DFT results

Task: estimate the r²SCAN result for InGa3NAs3 (space group Pm).
Answer: minimum first-shell distance around As 2.408 Å and distance from arsenic to the furthest atom in its first coordination sphere 2.657 Å